Computed values

When TmB2C [R-3m] is calculated with r2SCAN meta-GGA, the proportion of the positive part of the thermal expansion coefficient α at 300 K cancelled by phonons with Grüneisen parameter γ < 0, from the r2SCAN functional is 0.00 % and the orientationally averaged coefficient of linear thermal expansion α$_{L}$ at 300 K from fully quasiharmonic r²SCAN calculations is 7.3 10⁻⁶/K.